We ran PBEsol, quasi-harmonic to first order on zinc-blende BeSe in F-43m and found that its PBEsol coefficient of linear thermal expansion (CLTE) at room temperature, averaged over the three axes is 7.2 ppm/°C, its PBEsol mean coefficient of linear thermal expansion (CLTE) between 300 and 1000 K is 9.1 ppm/°C and its average Grüneisen parameter at room temperature (PBEsol) is 0.87.

When Ba3Cl2O5Sc2 in I4/mmm is calculated with DD-r2SCANH with spin-orbit coupling, the difference between the lowest direct and fundamental band gaps (E_dir − E_g) in DD-r2SCANH is 0.23 eV.

We ran PET-OMat-S (machine-learned potential) on CMo2N2Nb in P-6m2 ((11-20) in-plane biaxial strain of -1%) and found that its strain energy per atom is 4.843 meV per atom and its avg. in-plane stress (+ = tension) is -7.522 GPa.

We ran r2SCAN+U on NiTeO3·H2O in Pmn21 and found that its total magnetic moment per atom is 0.0 Bohr magnetons per atom.

When Al2Ge2La in I4/mmm is calculated with r2SCAN, the ρ is 5.45 g/cm3, the crystal binding energy relative to isolated atoms is 4.22 eV/atom and the electronic density of states at the Fermi level N(E_F) is 0.37 per eV per atom.

When AgAuCs2S2 in Pmma is calculated with r2SCAN, the average volume per atom is 34 Å³/atom.

When CaCl2 in Fm-3m is calculated with GW (G₀W₀@LDA), the computed smallest direct gap is 7.731 eV. As measured, CaCl2 (Pnnm) has a band gap of 10.5 eV (single crystal, XPS and quantum yield).

When Cl5CuLi4 in I4/mmm is calculated with r2SCAN+rVV10, the total magnetic moment per atom is 0.0 Bohr magnetons per atom.

We ran r2SCAN on AgCa in Cmcm and found that its min. plasma freq. over all directions is 4.39 eV, its largest principal plasma frequency is 5.99 eV, its Fermi velocity (RMS average) is 6.33 10⁵ m/s, its electron mean free path–resistivity product λρ_0 is 13.8 10⁻¹⁶ Ω m², its best-axis ρλ product is 10.3 10⁻¹⁶ Ω m² and its (ρλ)_max (worst axis) is 17.6 10⁻¹⁶ Ω m².

When Al2CoCu in Fm-3m is calculated with LDA, the N(E) within ~0.2 eV of E_F is 0.489 states/eV per atom, the mean magnitude of the group velocity on the Fermi surface is 5.764 10⁵ m/s, the arithmetic mean of the Voigt and Reuss shear moduli is 73.42 GPa, the aggregate Young's modulus Y (VRH) is 193.3 GPa, the elastic constant C11 is 218.1 GPa and the elastic constant C12 is 153.8 GPa.

When AsGa2H2Sr in Cm is calculated with r2SCAN, the average volume per atom is 19 Å³/atom.

When Li3MgCuSn2 in R3m is calculated with r2SCAN, the ρ is 4.52 g/cm3, the crystal binding energy relative to isolated atoms is 2.67 eV/atom and the electronic density of states at the Fermi level N(E_F) is 0.22 per eV per atom.